DFT results

With a dielectric-dependent hybrid+SOC, we obtain for K0.5Ag0.5Nb0.5Sb0.5O3/PbZrO3 on NdScO3(001) (remark: this method failed a lab check: barrier for electrons) an electron barrier from the first layer into the second of 0.155 eV.